DFT results

WRh (Pm-3m, cubic) by PET-OMat-S (machine-learned potential) -> unit-cell volume (2 atoms) 30.73 Å³
Cd3AlGaSnO8 (Cm, monoclinic) by DFT-PBE -> volume of the conventional unit cell 365.7 Å³, number of formula units Z 2
antifluorite Rb2Te (Fm-3m) by rSCAN -> unit cell volume 627.3 Å³, number of atoms in the cell 12
YZrIrO6 (P-31c, trigonal) by DFT (r2SCAN) -> conventional cell volume 234.9 Å³, number of formula units Z 2